According to r2SCAN+rVV10, CsInSn2Te6 (P-31m) has a heat of formation of -0.40 eV/atom.
According to r2SCAN meta-GGA, molysite (FeCl3) (R-3) has a heat of formation of -1.09 eV/atom. In experiments on it, the formation enthalpy is -95.46 kcal/mol (BiI3 type, 298 K).
According to r2SCAN+rVV10, NaCl-type YSe has a heat of formation of -2.05 eV/atom.
According to PET-OMAD-S (machine-learned potential), RuTaAl2 (I4/mmm) has a heat of formation of -0.23 eV/atom.